Simulation summary

Formula  Space group  Method  Result
LaRuSn  C2/m  r²SCAN  resistivity times mean free path along worst axis 46.3 ×10⁻¹⁶ Ω m²
LaY3Co  No. 12  r²SCAN  resistivity times mean free path along worst axis 34.0 ×10⁻¹⁶ Ω m²; spin polarisation of current -10 %
Hf2Mn5B4  No. 69  r²SCAN  resistivity times mean free path along worst axis 34.1 ×10⁻¹⁶ Ω m²
Y2Ir4ZnGe3  No. 115  r²SCAN  resistivity times mean free path along worst axis 18.2 ×10⁻¹⁶ Ω m²
Sc2SbSe  No. 187  r²SCAN  resistivity times mean free path along worst axis 24.4 ×10⁻¹⁶ Ω m²
YCu9In2  No. 166  r²SCAN  resistivity times mean free path along worst axis 15.0 ×10⁻¹⁶ Ω m²
Sc3Ag2Au  P4/mmm  r²SCAN  resistivity times mean free path along worst axis 12.6 ×10⁻¹⁶ Ω m²
IrS4  No. 14  r²SCAN+rVV10  resistivity times mean free path along worst axis 76.4 ×10⁻¹⁶ Ω m²
Cu6AlSi  Pmm2  r²SCAN  resistivity times mean free path along worst axis 10.9 ×10⁻¹⁶ Ω m²
Rh2VAl  No. 123  r²SCAN  resistivity times mean free path along worst axis 19.9 ×10⁻¹⁶ Ω m²
Mg2Pt3Cu  No. 65  r²SCAN  resistivity times mean free path along worst axis 13.0 ×10⁻¹⁶ Ω m²
YCo12  No. 139  r²SCAN  resistivity times mean free path along worst axis 11.9 ×10⁻¹⁶ Ω m²; spin polarisation of current 64 %
AgPdTe3  No. 2  r²SCAN+rVV10  resistivity times mean free path along worst axis 65.4 ×10⁻¹⁶ Ω m²
CaLa3Al8  P3m1  r²SCAN  resistivity times mean free path along worst axis 23.8 ×10⁻¹⁶ Ω m²
La2PdZn  No. 11  r²SCAN  resistivity times mean free path along worst axis 25.0 ×10⁻¹⁶ Ω m²
Sr6RhAu2  No. 14  r²SCAN  resistivity times mean free path along worst axis 69.5 ×10⁻¹⁶ Ω m²
Zr2Zn2InGa  P-6m2  r²SCAN  resistivity times mean free path along worst axis 36.3 ×10⁻¹⁶ Ω m²
Ba8PdGa2  No. 12  r²SCAN+rVV10  resistivity times mean free path along worst axis 144 ×10⁻¹⁶ Ω m²; spin polarisation of current 3 %
Hf2FeSb  No. 11  r²SCAN  resistivity times mean free path along worst axis 51.4 ×10⁻¹⁶ Ω m²
Pt3AuBi8  R-3  r²SCAN+rVV10  resistivity times mean free path along worst axis 23.9 ×10⁻¹⁶ Ω m²
Ta3Nb4Au2  No. 12  r²SCAN  resistivity times mean free path along worst axis 16.8 ×10⁻¹⁶ Ω m²
Y2Sc3  R-3m  r²SCAN  resistivity times mean free path along worst axis 22.1 ×10⁻¹⁶ Ω m²; spin polarisation of current 0.0 %
Ba2ZnSi2  No. 12  r²SCAN  resistivity times mean free path along worst axis 81.4 ×10⁻¹⁶ Ω m²; spin polarisation of current 5 %
SrCoNb2N4  No. 63  r²SCAN  resistivity times mean free path along worst axis 297 ×10⁻¹⁶ Ω m²